DFT results

1. Hf₂S₅ (Pmma): r2SCAN+rVV10 formation energy from the elements -1.6 eV/atom
2. CuSc₆S₅ (C2/m): r2SCAN formation energy from the elements -1.8 eV/atom
3. CoNiCuAl₃ (Amm2): PBEsol formation energy from the elements -0.3 eV/atom
4. Ca₄Ru₄B₃C (I4mm): LDA (remark: doubtful: it includes the strain energy of another functional's geometry) formation energy from the elements -0.2 eV/atom
5. Co8RhPt (P4/m): PBEsol formation energy from the elements 0.0 eV/atom
6. SbP2O6F (C2/c): r2SCAN+rVV10 formation energy from the elements -2.2 eV/atom
7. Au₈ZnSn₂ (C2/m): r2SCAN formation energy from the elements -0.1 eV/atom
8. Sc2Ge2Te5 (Pm): r2SCAN+rVV10 formation energy from the elements -0.8 eV/atom
9. KNaLi₂(SO₄)₂ (P2₁2₁2₁): r2SCAN formation energy from the elements -2.0 eV/atom
10. Sr2YTaO6 (P21/c): r2SCAN formation energy from the elements -3.5 eV/atom
11. BaAg₂O₂ (I4₁/amd): r2SCAN formation energy from the elements -1.3 eV/atom
12. VW₃N₄ (Imm2): r2SCAN-L (remark: doubtful: it includes the strain energy of another functional's geometry) formation energy from the elements -0.5 eV/atom